First-principles data

Zr6Co4AgAu in I4/mmm
functional: PBEsol
volume of the conventional unit cell: 400.8 Å³
number of atoms in the cell: 24
volume per atom: 16.70 Å³